* ZrTa₂N (space group No. 129): HSE06 lowest q = 0 optical phonon frequency ν_opt (minus sign if imaginary) 76.88 1/cm
* Y₃TiO₅(OH)₃ (space group No. 11): r2SCAN electron effective mass along a 4.0 m_0, m_e* along b 4.1 m_0
* Rb2Pd3S4 (space group Fddd): r2SCAN static dielectric constant κ 10
* ScInAl₂N₄ (space group No. 12), (001)-plane biaxial strain: +1%: HSE06 theoretical minimum direct band gap 3.239 eV
* Sr₅Au₅Zn₂ (space group No. 12): r2SCAN ρλ figure of merit along the worst transport axis 26.3 ×10⁻¹⁶ Ω m²
* sørensenite (Na₄Be₂SnSi₆O₁₈·2H₂O): r2SCAN shifted to the HSE06 gap refractive index in the long-wavelength limit 1.56, electronic contribution to the dielectric constant 2.42, refractive index at 589 nm 1.57, Δn(λ → ∞) 0.013, Δn at 589 nm 0.013, Abbe coefficient 75; vs experimental value: refractive index 1.576 (sorensenite, single crystal, at 589.3 nm, least principal value, Kvanefjeld sample)
* Ba₃SiO (space group No. 62): r2SCAN + spin-orbit coupling (remark: The undoped crystal's own electrons and holes change the coefficient by 10 μV/K or more up to 10¹⁹ per cm³ at 600 K and up to 10²⁰ at 900 K, and the second set's often at heavier doping and lower temperature too. Those values, of which some even have their sign reversed, hang on the gap, and on giving electrons and holes the same relaxation time. r2SCAN usually makes a gap too narrow. HSE06 gives these bands a gap of 0.60 eV) intrinsic Seebeck coefficient along the c axis at 300 K 322 μV/K, intrinsic Seebeck coefficient along the c axis at 600 K 188 μV/K, intrinsic Seebeck coefficient along the c axis at 900 K 111 μV/K
* CaIn₄SnS₈ (space group No. 160): r2SCAN+rVV10 orbital-resolved DOS at E_F for Ca 3d (eV⁻¹ per Ca atom) 0.063, orbital-resolved DOS at E_F for In 5s (eV⁻¹ per In atom) 0.050, orbital-resolved DOS at E_F for In 5p (eV⁻¹ per In atom) 0.027, orbital-resolved DOS at E_F for Sn 5s (eV⁻¹ per Sn atom) 0.88, orbital-resolved DOS at E_F for Sn 5p (eV⁻¹ per Sn atom) 0.040, orbital-resolved DOS at E_F for S 3p (eV⁻¹ per S atom) 0.21
* TiGe7O16 (space group Fmmm), temperature: 300: Boltzmann equation in PET-MAD, on a structure that the potential relaxed and DFT didn't τ_4ph⁻¹/τ_tot⁻¹ for heat-carrying phonons at T = 300 K (machine-learned potential, Boltzmann equation) 3.0 %, phonon mean free path at which the normalized cumulative κ_L reaches 0.5 (BTE with an MLFF, T = 300 K) 68.8 nm, κ_ph(300 K) along a from Boltzmann transport with a machine-learned force field 24.84 W/(m K), BTE-calculated LTC along the b axis at 300 K using a machine-learning force field (MLFF) 24.06 W/(m K), c-axis phonon thermal conductivity κ_ph at T = 300 K (Boltzmann transport equation, MLFF) 36.76 W/(m K)
* Ag₂InF₆ (space group No. 14): r2SCAN F 2p orbital occupancy per atom 5.6, normalized first moment of the occupied F 2p projected density of states about E_F -3.82 eV
* KPu2O7 (space group Pm): r2SCAN+U V_zz(K) 1.54 ×10²¹ V/m², EFG asymmetry parameter η at the K site 0.29, magnitude of e²qQ/h at the K site 2.24 MHz, max. NQR freq. (K) 1.14 MHz
* amorphous Si₂N₂O, Nᵢ, averaged over sites: HSE06 (remark: this method missed its lab check in oxides; a learned potential made the glass; only 2 of 6 sites gave a value) E_t − E_V, vertical transition -1 → 0 0.30 eV, vertical CTL (-1 → 0) depth from the CBM 4.33 eV
* CsSm(CO₃)₂ (space group No. 15), Tm_{Sm}, at the allowed chemical potentials that minimize its formation energy: r2SCAN with HSE06 band edges defect formation energy of the +1 charge state for E_F at the valence band edge -0.96 eV
* PbMg2O4 (space group Imma): r2SCAN shear modulus G 54 GPa, E-modulus 143 GPa
* Bi2CdS4 (space group C2/m): r2SCAN+rVV10 V/N 24 A^3/atom
* BaIr₄S₈ (space group No. 12): r2SCAN E(VB) − E(VB−1) 0.13 eV
* CdHg₅S₂Se₄ (space group No. 1): optPBE-vdW V/N 30 A^3/atom
* Y₄CNS₂ (space group No. 10): r2SCAN reflectivity at 450 nm 24 %, reflectivity at 550 nm 25 %, reflectivity at 633 nm 21 %, reflectivity at 650 nm 20 %
* In₄Sn₄Bi₃ (space group No. 2): r2SCAN+rVV10 density of states at the Fermi energy including spin-orbit interaction 0.47 per eV per atom
* CaLaBr₄ (space group No. 15): r2SCAN+rVV10 optical absorption per unit volume of a small spherical particle in water between 400 and 700 nm 10 μm²/μm³, optical absorption per unit volume of a small spherical particle in water between 700 and 1350 nm 7.2 μm²/μm³
* LaNiAl4 (space group Cmcm): r2SCAN ⟨V_Bader⟩(La) 21.9 Å3, ⟨V_Bader⟩(Ni) 27.2 Å3, ⟨V_Bader⟩(Al) 15.2 Å3
* K₂MgGeSe₄, (100) slab, approximately 12 Å thick, indexed in the unit cell of the ordered structure: HSEsol theoretical minimum direct band gap 3.034 eV
* KZnPO₄ (space group No. 4): r2SCAN magnetic moment 0.0 Bohr magnetons per atom
* Rb₂GeTeO₆ (space group No. 146): r2SCAN+rVV10 V/N 15 A^3/atom
* CoSn (space group No. 194): r2SCAN orbital-resolved DOS at E_F for Co 3d (eV⁻¹ per Co atom) 0.60, orbital-resolved DOS at E_F for Sn 5s (eV⁻¹ per Sn atom) 0.033, orbital-resolved DOS at E_F for Sn 5p (eV⁻¹ per Sn atom) 0.32
* rock-salt YN (space group No. 225), Hᵢ, at the allowed chemical potentials that minimize its formation energy: r2SCAN with HSE06 band edges defect formation energy of the +1 charge state for E_F at the valence band edge 0.03 eV, defect formation energy of the 0 charge state for E_F at the valence band edge 1.12 eV
* Cu₂GeS₃ (space group No. 36): r2SCAN Fröhlich coupling constant α for electrons 0.124, conduction-band polaron binding energy 4.8 meV, e⁻ polaron eff. mass 0.16 m_0, average LO phonon energy 39 meV
* WMoAgAl₉ (space group No. 149): PBEsol (remark: doubtful) phonon-limited in-plane resistivity ρ_ab at 300 K 180.2 μΩ cm, ρ_c (phonon-limited, 300 K) 167.8 μΩ cm, e-ph coupling constant 2.260, electronic MFP λ_e (T = 300 K) 2.991 nm
* Sr₂NiRuO₆ (space group No. 128), 99Ru Mössbauer spectroscopy: r2SCAN isomeric shift of ruthenium referred to Ru metal 0.25 mm/s, Ru quadrupole coupling constant -0.13 mm/s, V_zz(Ru) -1.73 ×10²¹ V/m², EFG asymmetry parameter η at the Ru site 0.00
* CoAuAgSn₂ (space group No. 156), NSP calculation: PBEsol a-axis length 4.354 Å, length of lattice vector c 5.663 Å, mass per unit volume 10.74 g/cm3, average nearest-neighbor distance ⟨d_NN⟩ 2.667 Å
* Na₂Sr₂MoO₆ (space group No. 12): r2SCAN V/N 16 A^3/atom
* La₂Co₅Ga₄ (space group No. 69): r2SCAN + spin-orbit coupling orbital magnetic moment of lanthanum with spins along c -0.001 μ_B